{"formula": "orthorhombic Be13Cu2Te14", "sg": "P2221", "xc": "r2SCAN+rVV10", "cell volume per atom [Å³ per atom]": 22}